Simulation summary

Within DFT-r2SCAN, NpIrAl4Si2 in P4/mmm is found to have a zz component of the Al electric-field-gradient tensor in its principal axis system of 3.36 ×10²¹ V/m², an aluminum electric field gradient (EFG) asymmetry parameter of 0.81, a modulus of the aluminum nuclear quadrupole coupling e²Qq/h of 11.9 MHz, a highest-frequency Al NQR line of 3.25 MHz and a silicon electric field gradient (EFG) asymmetry parameter of 0.19. Within r2SCAN and r2SCAN+rVV10, triclinic K2GeSe3 in No. 2 is found to have a static relative permittivity of 7.4.